We ran r2SCAN+rVV10 with HSE06 band edges on Fm-3m SrO(100) on C2/m AlNbO4(001) and found that its valence offset (film less substrate) is 1.97 eV and its conduction offset (film less substrate) is 1.63 eV.

When the Bi2Te2S(0001)/monoclinic HfZrO4(001) [ferroelectric hafnia (100)] heterojunction is calculated with r2SCAN+rVV10 with HSE06 band edges, the valence offset (film less substrate) is 2.79 eV.

When the GaBO3(10-14)/KAuO2(011) heterojunction is calculated with r2SCAN+rVV10 with HSE06 band edges, the valence offset (film less substrate) is -2.29 eV and the conduction offset (film less substrate) is 1.12 eV.

When the SrH2(001)/hexagonal MoS2(0001) heterojunction is calculated with r2SCAN+rVV10 with HSE06 band edges, the valence offset (film less substrate) is 0.40 eV and the conduction offset (film less substrate) is 3.16 eV.

When the hexagonal GaN(11-20)/trigonal GeO2(10-10) heterojunction is calculated with r2SCAN+rVV10 with HSE06 band edges, the valence offset (film less substrate) is 1.64 eV and the conduction offset (film less substrate) is -0.590 eV.

When the tetragonal ZrO2(100)/Ca2Nb2O7(110) heterojunction is calculated with r2SCAN+rVV10 with HSE06 band edges, the valence offset (film less substrate) is -1.10 eV and the conduction offset (film less substrate) is 1.66 eV.

We ran r2SCAN+rVV10 with HSE06 band edges on the YAlO3(100)/NaAlF4(010) heterojunction and found that its valence offset (film less substrate) is 3.19 eV and its conduction offset (film less substrate) is 1.26 eV.

We ran r2SCAN+rVV10 with HSE06 band edges on the SrSiO3(10-1)/cubic GeTe(111) heterojunction and found that its valence offset (film less substrate) is -4.34 eV and its conduction offset (film less substrate) is 1.84 eV.

When the CaMg2N2(0001)/Nb2O5(001) heterojunction is calculated with r2SCAN+rVV10 with HSE06 band edges, the valence offset (film less substrate) is 2.71 eV and the conduction offset (film less substrate) is 1.91 eV.

When the BaF2(110)/SnO2(110) heterojunction is calculated with r2SCAN+rVV10 with HSE06 band edges, the valence offset (film less substrate) is -2.21 eV and the conduction offset (film less substrate) is 3.77 eV.

We ran r2SCAN+rVV10 with HSE06 band edges on the RbH(100)/CdZnTe2(001) [zincblende (100)] heterojunction and found that its valence offset (film less substrate) is -1.03 eV and its conduction offset (film less substrate) is 1.34 eV.

When the rhombohedral MoS2(0001)/YCuO2(11-20) heterojunction is calculated with r2SCAN+rVV10 with HSE06 band edges, the valence offset (film less substrate) is -0.202 eV and the conduction offset (film less substrate) is -2.72 eV.